{"formula": "TaFeIrPt", "sg": "Pmmm", "case": "Mössbauer signal from 193Ir nuclei", "xc": "r2SCAN", "δIS (Ir, rel. to Ir metal) [mm/s]": 0.57}
{"formula": "La12Cu6O25", "sg": "C2", "xc": "r2SCAN", "single-crystal elastic constant C11 [GPa]": 229, "single-crystal elastic constant C12 [GPa]": 110, "single-crystal elastic constant C13 [GPa]": 84.2, "single-crystal elastic constant C22 [GPa]": 241, "single-crystal elastic constant C23 [GPa]": 110, "single-crystal elastic constant C33 [GPa]": 232}
{"formula": "LaNiRhZn", "sg": "R3m", "xc": "r2SCAN", "ε″ (interband, 0.5 eV)": 41, "ε″ (interband, 0.75 eV)": 42, "ε″ (interband, 1 eV)": 28, "ε″ (interband, 1.25 eV)": 18, "ε″ (interband, 1.5 eV)": 19, "ε″ (interband, 2 eV)": 19}
{"formula": "Cu3V4O12", "sg": "Cm", "xc": "r2SCAN+U", "density [g/cm3]": 5.16}
{"formula": "Sr3Zn4In2", "sg": "C2/m", "xc": "r2SCAN", "average partial charge on strontium by Bader partitioning [e]": 1.34, "average partial charge on zinc by Bader partitioning [e]": -0.62, "average partial charge on indium by Bader partitioning [e]": -0.77}
{"formula": "CaSc2Te4", "sg": "Imma", "xc": "r2SCAN+rVV10 shifted to the HSE06 gap", "calculated absorption edge offset above Eg [eV]": 0.76, "direct-transition absorption onset at α = 10 × 10⁴ cm⁻¹ [eV]": 2.14, "linear absorption coefficient (direct transitions, 589 nm) [per μm]": 8.5, "ideal solar cell efficiency for a 0.5 μm thick absorber with direct absorption only [%]": 18.2}
{"formula": "V2FeGe", "sg": "Ama2", "case": "(011) slab, Fe-terminated, with V2Ge beneath", "xc": "r2SCAN", "work function [eV]": 4.03}
{"formula": "PbFCl-type strontium fluorobromide", "case": "temperature: 600 K", "xc": "r2SCAN", "κL along a in a single 100 nm grain [W m⁻¹ K⁻¹]": 1.5, "b-axis lattice thermal conductivity of a single 100 nm grain [W m⁻¹ K⁻¹]": 1.5, "intragrain lattice thermal conductivity along c for a grain size of 100 nm [W m⁻¹ K⁻¹]": 0.83}
{"formula": "Al2GeSe", "sg": "I-42d", "case": "Ho on Al's site", "xc": "r2SCAN with HSE06 band edges", "remark": "4f levels left out", "(2+/+) defect level above the top of the valence band [eV]": 0.36, "(2+/+) defect level below the bottom of the conduction band [eV]": 1.45, "(+/0) defect level above the top of the valence band [eV]": 0.37, "donor ionization energy (+/0) [eV]": 1.44}
{"formula": "HfZr2N", "sg": "Immm", "xc": "PET-OMat-S (machine-learned potential)", "compression modulus [GPa]": 132}
{"formula": "junction between InP and In0.5625Al0.3125Ga0.125As grown on InP(001)", "xc": "HSE06 + SOC", "conduction band offset of In0.5625Al0.3125Ga0.125As with respect to InP [eV]": -0.026, "valence band offset of InP with respect to In0.5625Al0.3125Ga0.125As [eV]": -0.289, "calculated band gap Eg of InP [eV]": 1.384, "calculated band gap Eg of In0.5625Al0.3125Ga0.125As [eV]": 1.069}
{"formula": "Ru2CrSn", "sg": "Fm-3m", "case": "neutral Cr-site vacancy, Cr-rich conditions", "xc": "r2SCAN", "remark": "ends as Ru on Cr's site beside a vacancy of Ru", "ΔM_tot [μB]": 4.4}